Simulation summary

vdW-DF2 gives chalcopyrite manganese germanium diarsenide a lattice constant a of 5.975 Å and a lattice constant c of 11.613 Å.